Simulation summary

## NiMn2O4 in Imma
r2SCAN+U results
unit cell volume (28 atoms): 296.8 Å³